DFT results

Ni2Si(100) [Pnma]/BaSi2O5(100) [Pnma]; r2SCAN+rVV10 with HSE06 band edges (remark: this method failed a lab check: a barrier's change between two metals on one substrate); n-SBH: 2.65 eV; p-SBH: 4.03 eV
Hf(0001) [P6_3/mmc]/HfO2(101) [P4_2/nmc]; r2SCAN+rVV10 with HSE06 band edges (remark: this method failed a lab check: a barrier's change between two metals on one substrate); n-SBH: 1.37 eV; p-SBH: 4.93 eV; vs experiment: Hf on HfO2: Schottky barrier for electrons = 2.15 eV (passive film grown on the metal, in electrolyte, internal photoemission)